DFT results

Q: What does PBE give for Re2Co (space group P63/mmc)?
A: The unit-cell volume is 81.72 Å³ and the number of atoms in the cell is 6.

Q: What does HSE06 give for Hf2TiCoV4Ge4 (space group Amm2)?
A: The unit-cell volume is 369.6 Å³, the number of atoms in the cell is 24 and the volume per atom is 15.40 Å³.

Task: estimate the MACE-MPA-0 (machine-learned potential) result for SrCuCo2F8 (space group Cmmm).
Answer: unit-cell volume 345.4 Å³ and number of formula units Z 2

Task: estimate the PBEsol result for ordered Hf0.75Ti0.25Fe (space group P4/mmm).
Answer: unit-cell volume (8 atoms) 113.6 Å³

Q: What does r2SCAN-L give for B11 TiAu?
A: The unit-cell volume (Z = 2) is 68.36 Å³.

Q: What does r2SCAN give for Cs4NiPtAs4 (space group C2/m)?
A: The unit-cell volume (Z = 2) is 666.6 Å³.

Q: What does SevenNet-0 (machine-learned potential) give for ScAgS2 (space group P3m1)?
A: The unit-cell volume is 84.36 Å³, the number of atoms in the cell is 4 and the volume per atom is 21.09 Å³.

Task: estimate the r2SCAN result for FePd2Cu (space group P4/mmm).
Answer: unit-cell volume 54.08 Å³ and number of atoms in the cell 4

Q: What does HSE06 give for Cd2ZnSe3 (space group Cmc21)?
A: The unit-cell volume (24 atoms) is 646.4 Å³ and the volume per atom is 26.94 Å³.

Q: What does HSE06 give for InAu2Sb (space group R-3m)?
A: The unit-cell volume (hexagonal axes, Z = 3) is 275.7 Å³.

Q: What does r2SCAN+rVV10 give for CoPt (space group Pnma)?
A: The unit-cell volume (8 atoms) is 105.6 Å³.

Q: What does r2SCAN give for Cu3Ge (space group Pm-3m)?
A: The unit-cell volume (4 atoms) is 49.60 Å³.